Ga2Te5 (C2/m) was studied in r2SCAN+rVV10, where its energy barrier for interlayer sliding equals 3.65 meV/Å² and its barrier height for layer gliding (at the higher-barrier gap where there are two) equals 3.65 meV/Å².
Within r2SCAN+D4, ZrTe2 (P-3c1) is found to have an energy barrier for interlayer sliding of 0.24 meV/Å² and a barrier height for layer gliding (at the higher-barrier gap where there are two) of 0.24 meV/Å².
Within rev-vdW-DF2, Bi2Se3 (C2/c) is found to have an energy barrier for interlayer sliding of 0.70 meV/Å² and a barrier height for layer gliding (at the higher-barrier gap where there are two) of 0.70 meV/Å².
Within optB88-vdW, 2H-WSe2 is found to have an energy barrier for interlayer sliding of 2.44 meV/Å² and a barrier height for layer gliding (at the higher-barrier gap where there are two) of 2.44 meV/Å².